First-principles data

When cubic Co3Al (#225) is calculated with r²SCAN, the net moment is 1.22 μB per atom.
We ran r²SCAN+rVV10 on monoclinic RbPaSe2Cl (#11) and found that its net moment is 0.00 μB per atom.
When tetragonal Sc9MgHf2 (#123) is calculated with r²SCAN, the net moment is 0.00 μB per atom.
When AgGeH2F8 (P-1) is calculated with r²SCAN+rVV10, the net moment is 0.00 μB per atom.
We ran r²SCAN on monoclinic Y2RuO6 (#14) and found that its net moment is 0.00 μB per atom.
We ran r²SCAN on hexagonal Sc5Ge3 (#193) and found that its net moment is 0.00 μB per atom.
We ran r²SCAN on orthorhombic HfZnAl (#74) (remark: the magnetic order is undecided) and found that its net moment is 0.00 μB per atom.
When orthorhombic Sr4BiAsN (#63) is calculated with r²SCAN+rVV10, the net moment is 0.06 μB per atom.
We ran HSE06 on hexagonal TiCo3B2 (#191) and found that its net moment is 0.25 μB per atom.
We ran r²SCAN+U on trigonal MgZnNiF6 (#163) and found that its net moment is 0.00 μB per atom.
We ran r²SCAN+U+rVV10 on triclinic KCu2OsBr8 (#2) and found that its net moment is 0.00 μB per atom.
When triclinic C14H14NiO16 (#2) is calculated with r²SCAN+rVV10, the net moment is 0.04 μB per atom.
When monoclinic Ag2MgGeO4 (#7) is calculated with r²SCAN+rVV10, the net moment is 0.00 μB per atom.
When orthorhombic LaNiPd (#71) is calculated with r²SCAN, the net moment is 0.00 μB per atom.
When ilmenite NaSbO3 (R-3) is calculated with LAK, the net moment is 0.00 μB per atom.
We ran r²SCAN+rVV10 on tetragonal Tb4InSe3 (#139) (remark: 4f moments left out) and found that its net moment is 0.00 μB per atom.
When orthorhombic CeAu2In4 (#62) is calculated with r²SCAN, the net moment is 0.08 μB per atom.
When trigonal EuMn2Sb2 (#156) is calculated with HSE06, the net moment is 1.40 μB per atom.
We ran r²SCAN on orthorhombic Fe5Pd6Ge (#71) and found that its net moment is 1.44 μB per atom.
When tetragonal Ti4CrWGa4 (#83) is calculated with r²SCAN, the net moment is 0.28 μB per atom.
We ran r²SCAN+rVV10 on tetragonal Nd2MgZnAs2O2 (#115) (remark: 4f moments left out) and found that its net moment is 0.00 μB per atom.
When CrVSiO4F (C2/c) is calculated with r²SCAN, the net moment is 0.10 μB per atom.
When FeCo2Ga (Fm-3m) (+1.6% biaxial strain in the (001) plane) is calculated with rSCAN, the net moment is 1.31 μB per atom. In the lab, unstrained FeCo2Ga (Fm-3m) shows a saturation moment per atom of 1.3 μB (low temperature compared to Tc, SQUID magnetometry).
When Mn2Pb (P63/mmc) is calculated with HSE06, the net moment is 2.97 μB per atom.